DFT results

La2ScGe2, thin film exposing the (100) face, thickness ≈ 8 Å, indices referred to the ordered cell, Lu substituted for the outermost La | PBEsol | WF 3.38 eV
orthorhombic BiTiNbO6 in Pna21 | HSE06 | atomic volume 12.3 Å3/atom
ZnVP2O7 in P-1 | r2SCAN+U | electron density-of-states effective mass 0.53 m_0 | effective conduction band density of states (300 K) 9.8e+18 cm⁻³ | ΔE to next CB (same spin) 1.49 eV | valence-band density-of-states effective mass 35 m_0 | N_V (300 K) 5.2e+21 cm⁻³ | energy separation to the next valence band of the same spin 0.04 eV
cubic AgTe3 in Im-3m | r2SCAN+rVV10, from the Fermi surface | average Drude plasma frequency 6.58 eV
Ta4CuB in P4/mcc | r2SCAN | worst-axis resistivity scaling figure of merit ρ_0 × λ 23.3 ×10⁻¹⁶ Ω m²
monoclinic CaFeIrC2 in Cm | r2SCAN | modulus of rigidity (G) 41.8 GPa | E 111 GPa | Poisson's ratio 0.32 | theoretical density 7.69 g/cm^3 | bulk modulus 88.7 GPa | universal anisotropy factor A_U 6.8
cubic HoIr2 in Fd-3m | PBE | formation enthalpy -0.81 eV per atom
PdGaSn in F-43m | r2SCAN | atomic volume 19.9 Å3/atom